According to DFT (PBEsol), Ti$_{4}$Si$_{2}$CN (#164) has a lattice constant a of 2.986 Å, a cell length c of 12.75 Å, a mass per unit volume of 4.616 g cm⁻³ and an avg. NN distance r$_{NN}$ of 2.225 Å.
At the HSE06 hybrid DFT level, a native oxygen interstitial in PbB$_{4}$O$_{7}$ (#31) shows a (2+/+) defect level above the top of the valence band of 0.15 eV, a (2+/+) defect level below the bottom of the conduction band of 5.48 eV, a (+/0) defect level above the top of the valence band of 0.56 eV, a (+/0) defect level below the bottom of the conduction band of 5.07 eV, a (0/2-) defect level above the top of the valence band of 3.08 eV and a (0/2-) defect level below the bottom of the conduction band of 2.55 eV.